Simulation summary

r²SCAN with HSE06 band edges predicts that a Fe interstitial defect in PZT 50/50 (Pb2ZrTiO6) (R3m) (optimal growth conditions for forming the defect) (remark: further charges may be stable) has a formation energy in the +4 charge state with the Fermi level at the valence band maximum of -5.54 eV, a formation energy in the +3 charge state with the Fermi level at the valence band maximum of -4.24 eV, a formation energy in the +2 charge state with the Fermi level at the valence band maximum of -2.19 eV, a formation energy in the +1 charge state with the Fermi level at the valence band maximum of 0.51 eV and a formation energy in the 0 charge state with the Fermi level at the valence band maximum of 3.61 eV.